Computed values

AuSb4Te7 in P-3m1 | optB88-vdW | DOS within ~0.4 eV of E_F: 0.347 states/eV per atom
Zn2Sn3Te5 in R3m | r2SCAN+rVV10 | E_f: -0.35 eV per atom
BaSrPd4In2 in P-6m2 | r²SCAN | magnitude of C_Q(Sr): 51.8 MHz | highest nuclear quadrupole resonance frequency of strontium: 8.63 MHz | indium electric field gradient (V_zz): 19.9 ×10²¹ V/m² | electric field gradient asymmetry η at the indium nucleus: 0.00 | magnitude of C_Q(In): 371 MHz | highest nuclear quadrupole resonance frequency of indium: 61.9 MHz
CuRh2Te4 in Fd-3m | PBEsol | DOS within ~0.4 eV of E_F: 0.386 states/eV per atom
NdGa6 in P4/nbm | r²SCAN | shortest Ga–Ga bond length: 2.45 Å | nearest-neighbour Nd–Ga distance: 3.16 Å
ScRh3Zn2 in P-3m1 | r²SCAN | imaginary dielectric function ε_2 (interband only) at 0.5 eV: 44 | imaginary dielectric function ε_2 (interband only) at 0.75 eV: 30 | imaginary dielectric function ε_2 (interband only) at 1 eV: 16 | imaginary dielectric function ε_2 (interband only) at 1.25 eV: 13 | imaginary dielectric function ε_2 (interband only) at 1.5 eV: 19 | imaginary dielectric function ε_2 (interband only) at 2 eV: 17
Li2Cu2TiS4 in I-42m | r²SCAN | computed direct gap E_g^dir: 2.00 eV
Ba2MgP2 in Cmc21 | r2SCAN and r2SCAN+rVV10 (remark: signs depend on the cell's orientation) | bare electronic contribution to r33: -1.78 pm/V | bare electronic contribution to r42: 0.57 pm/V | bare electronic contribution to r23: 0.62 pm/V | bare electronic contribution to r13: 0.85 pm/V | bare electronic contribution to r51: 0.83 pm/V
Rb3Na2MgF9 in P-3m1 | HSE06 | computed bandgap E_g for a single spin orientation: 9.16 eV
ordered Hf0.5Zr0.5Rh in Amm2 | r²SCAN | density of states at the Fermi level with spin-orbit coupling: 0.62 per eV per atom | cohesive energy per atom with spin-orbit coupling (SOC): 6.41 eV per atom
LaZrAu2Ga2 in P-6m2 | r²SCAN | electric field gradient asymmetry η at the gallium nucleus: 0.00 | magnitude of C_Q(Ga): 27.3 MHz | highest nuclear quadrupole resonance frequency of gallium: 13.7 MHz
AlTi2AsO8 in C222, (101) surface | r²SCAN | surface ionization potential: 7.42 eV
Sr2SiSe2S2 in P21/m | r2SCAN+rVV10 and r2SCAN | electron Fröhlich coupling constant: 3.46 | electron-polaron binding energy E_b: 67 meV | electron-polaron mass m_pol: 1.6 m_0 | Frohlich coupling strength for holes: 3.27 | E_bind of the hole polaron: 68 meV | effective LO phonon energy ħω_LO: 19 meV
SmPS4 in I41/acd | r²SCAN | average on-site IFC (Sm): 109 N/m | average on-site IFC (P): 394 N/m | average on-site IFC (S): 153 N/m
SbAsTe3 in C2/m, calculated at 300 K | r2SCAN+rVV10 | median mean free path Λ of thermal energy carriers: 15 nm | median group speed of heat-conducting phonon modes: 1.4 km s⁻¹ | median relaxation time τ of the heat carriers: 11 ps
KBr(001)/Ag(111) interface | r2SCAN+rVV10 (remark: this method failed a lab check: a work of adhesion's change between two substrates) | work of interfacial separation per unit area: 0.380 J/m^2 | min(W_sep, 2γ_metal): 0.383 J/m^2 | contact angle: 134 degrees